DFT results

AlGaN2 [P4/mmm]; r2SCAN meta-GGA; isotropic average of the lattice thermal conductivity tensor at 300 K 27.41 W m-1 K-1; 300 K lattice thermal conductivity (LTC) transverse to the c axis 29.15 W m-1 K-1; lattice thermal conductivity parallel to c (300 K) 23.93 W m-1 K-1; average κL at 300 K (isotopically pure) 27.61 W m-1 K-1
MgZnO2 [Cmmm]; r2SCAN meta-GGA; isotropic average of the lattice thermal conductivity tensor at 300 K 27.75 W m-1 K-1; average κL at 300 K (isotopically pure) 29.46 W m-1 K-1
ScAsO3 [R3m, no. 160]; r2SCAN meta-GGA (remark: doubtful); isotropic average of the lattice thermal conductivity tensor at 300 K 11.45 W m-1 K-1; 300 K lattice thermal conductivity (LTC) transverse to the c axis 12.75 W m-1 K-1; lattice thermal conductivity parallel to c (300 K) 8.835 W m-1 K-1; average κL at 300 K (isotopically pure) 11.45 W m-1 K-1
AlBN2 [Pmn21, no. 31], at 16 GPa; PET-OMat-S (machine-learned potential); isotropic average of the lattice thermal conductivity tensor at 300 K 100.2 W m-1 K-1; average κL at 300 K (isotopically pure) 102.7 W m-1 K-1
AlBNP [P3m1], -1% uniaxial strain along [1-100]; PET-MAD-S 1.6 (machine-learned potential); isotropic average of the lattice thermal conductivity tensor at 300 K 202.7 W m-1 K-1; 300 K lattice thermal conductivity (LTC) transverse to the c axis 236.4 W m-1 K-1; lattice thermal conductivity parallel to c (300 K) 135.2 W m-1 K-1; average κL at 300 K (isotopically pure) 207.7 W m-1 K-1
In2Al2PAs3 [P3m1, no. 156]; PET-OMAD-S (machine-learned potential); isotropic average of the lattice thermal conductivity tensor at 300 K 11.53 W m-1 K-1; 300 K lattice thermal conductivity (LTC) transverse to the c axis 13.79 W m-1 K-1; lattice thermal conductivity parallel to c (300 K) 7.009 W m-1 K-1; average κL at 300 K (isotopically pure) 11.54 W m-1 K-1